Simulation summary

compound  space group  method  result
RuMgLa4  #216  DFT-r2SCAN  distance to the convex hull 0.0 meV/atom; atomisation energy per atom 4.19 eV per atom; density of states at the Fermi level 0.93 per eV per atom; unenhanced Sommerfeld coefficient γ 13.08 mJ/(mol K²); volumetric mass density 6.16 g/cm³
Al2Nb2Ti  #127  DFT-r2SCAN  distance to the convex hull 65 meV/atom; atomisation energy per atom 5.27 eV per atom; density of states at the Fermi level 0.69 per eV per atom; unenhanced Sommerfeld coefficient γ 8.20 mJ/(mol K²); volumetric mass density 5.62 g/cm³
Ag2IrBr6  P-31m  r2SCAN+rVV10  distance to the convex hull 7 meV/atom; atomisation energy per atom 2.91 eV per atom; density of states at the Fermi level 0.88 per eV per atom; unenhanced Sommerfeld coefficient γ 18.63 mJ/(mol K²); volumetric mass density 6.13 g/cm³; E_form (SOC) -0.371 eV per atom
SrY2In3  P4/mmm  DFT-r2SCAN  distance to the convex hull 20 meV/atom; atomisation energy per atom 3.45 eV per atom; density of states at the Fermi level 0.60 per eV per atom; unenhanced Sommerfeld coefficient γ 8.46 mJ/(mol K²); volumetric mass density 5.90 g/cm³